At the r2SCAN+DMFT at 600 K with no U on the anions level, Ti2N2F [C2/c] shows a weight of the conductivity under 0.5 eV by DMFT, as a share of the bands' of 86 %, a daylight transmittance of a 10 nm film by DMFT of 65 %, a solar absorptance of a metal's flat surface by DMFT of 72 %, an absorption coefficient at 633 nm by DMFT of 18.7 per μm, a reflectance at 633 nm by DMFT of 23 % and a paramagnet's gap in DMFT's optics of 0.0 eV.

At the r2SCAN+DMFT at 600 K with no U on the anions level, Sr3Ti3O8 [Pmma] shows a weight of the conductivity under 0.5 eV by DMFT, as a share of the bands' of 57 %, a daylight transmittance of a 10 nm film by DMFT of 83 %, a solar absorptance of a metal's flat surface by DMFT of 83 %, an absorption coefficient at 633 nm by DMFT of 10.7 per μm, a reflectance at 633 nm by DMFT of 12 % and a paramagnet's gap in DMFT's optics of 0.0 eV.